TaSe₅ (Cmcm, orthorhombic), at a pressure of 4.5 GPa
functional: r2SCAN-L
electronic density of states near the Fermi level (within about 0.4 eV): 0.340 states/eV per atom

BiZrHfAs (P6̄m2, hexagonal)
functional: r2SCAN
main component Vzz of the EFG tensor at Hf: -4.77 ×10²¹ V/m²
electric field gradient asymmetry η at the hafnium nucleus: 0.00
absolute value of the nuclear quadrupole coupling constant of hafnium: 389 MHz
highest-frequency Hf NQR line: 83.3 MHz
main component Vzz of the EFG tensor at Zr: -1.93 ×10²¹ V/m²
electric field gradient asymmetry η at the zirconium nucleus: 0.00

wurtsalt ZnZrN2 (P3m1), Zr vacancy
functional: r2SCAN with HSE06 band edges
remark: further charges may be stable
(2+/4−) CTL above the VBM: 1.21 eV
(2+/4−) CTL below the CBM: 2.00 eV

(211) NbZr₂Ge₂ surface (P4/mbm, tetragonal)
functional: r2SCAN
electron work function: 3.98 eV

Mg3Ni6Si2 (Im-3m)
functional: r2SCAN
optical absorption per unit volume of a small spherical particle in water between 400 and 700 nm: 20 μm²/μm³
optical absorption per unit volume of a small spherical particle in water between 700 and 1350 nm: 4.7 μm²/μm³

NiTc on top of a-Al₂O₃
functional: r2SCAN with HSE06 band edges
remark: a learned potential made the glass; doubtful
Schottky barrier height for holes: 4.03 eV

MnCa₆P₅ (P6₃/mcm, hexagonal)
functional: r2SCAN+rVV10
magnetic moment on the manganese atom: 3.31 Bohr magnetons

SnCaFr₂Cl₆ (Fm3̄m, cubic)
functional: r2SCAN+rVV10 shifted to the HSE06 gap
n(0): 1.81
electronic contribution to the dielectric constant: 3.28
real refractive index (589 nm): 1.86
Abbe number: 25
energy at which direct absorption first reaches 1 per micrometre: 4.48 eV
calculated blueshift of the absorption onset from the bandgap: 0.00 eV